Computed values

Crystal; Symmetry; Theory; Cell volume V (18 atoms) [Å³]
PtPd₈; #139; PET-OMAD-S (machine-learned potential); 262.2